Calculated properties

| Crystal | Symmetry | Method | Remark | net magnetisation [μB per formula unit] |
|---|---|---|---|---|
| ZnCl2 | I-42d | r²SCAN | - | 0.00 |
| Ir7Co3 | C2/m, no. 12 | r²SCAN | - | 0.00 |
| SnZnSm | P63/mmc, no. 194 | r²SCAN | 4f moments left out | 0.00 |
| SnClF3 | I4mm, no. 107 | rev-vdW-DF2 | - | 0.00 |
| Co2FeMn | Fm-3m, no. 225 | r²SCAN | - | 9.11 |
| V3AlGa2O12 | C2/m, no. 12 | r²SCAN+U | - | 0.00 |
| PtMnS2O8 | C2/m, no. 12 | HSE06 | another spin order may be lower | 7.00 |
| SnBiCl5 | Pca21, no. 29 | r²SCAN+rVV10 | - | 0.00 |
| RuIn2O5 | Cc, no. 9 | r²SCAN | - | 0.00 |
| BaCu2SnSe4 (BCTSe) | Ama2, no. 40 | HSEsol | - | 0.00 |
| Ca2SrO3 | P-3m1, no. 164 | r²SCAN+rVV10 | - | 0.00 |
| Ti3C2Cr | P63/mmc, no. 194 | PBEsol | another spin order may be lower | 2.00 |